Calculated properties

With r²SCAN+rVV10 with HSE06 band edges, we obtain for fluorine on the selenium site (FSe) in cubic Sc<sub>2</sub>GeSe<sub>4</sub> (Fd-3m) a number of unpaired electrons in the +1 charge state of 0.00 and a number of unpaired electrons in the 0 charge state of 1.